Computed values

| Crystal | Space group | Theory | Result |
|---|---|---|---|
| Pb$_{4}$HgS$_{5}$ | R$\bar{3}$m, #166 | DFT (r2SCAN) | cell volume (hexagonal axes) 763.2 Å³; number of formula units Z 3 |
| ZrSiO4 | P2 | MACE-MPA-0 (machine-learned potential) | cell volume V (Z = 3) 348.6 Å³ |